Compound  Space group  Method  Result
MoTi3S8  No. 65  PET-OMat-S (machine-learned potential)  cell volume V (Z = 2) 468.1 Å³
PtPdNi2Si2  No. 156  r²SCAN  volume of the conventional unit cell 80.31 Å³; number of formula units Z 1
Li2LaInO4  No. 121  MACE-MPA-0 (machine-learned potential)  unit cell volume (Z = 2) 206.9 Å³; volume per atom 12.93 Å³
AgNaMnTe2  No. 22  SevenNet-l3i5 (machine-learned potential)  volume of the unit cell 567.4 Å³; number of formula units Z 4; volume per atom 28.37 Å³
TiZrO4  I-4m2  PBEsol  unit cell volume 153.3 Å³; number of atoms in the cell 12
cotunnite (PbCl2)  No. 62  r²SCAN  unit-cell volume 320.5 Å³; number of atoms in the cell 12
AlGa3Sb2As2  No. 160  PBEsol  unit cell volume (hexagonal axes, 24 atoms) 616.8 Å³
PbSnO3  No. 38  SevenNet-l3i5 (machine-learned potential)  conventional cell volume 143.7 Å³; number of formula units Z 2; volume per atom 14.37 Å³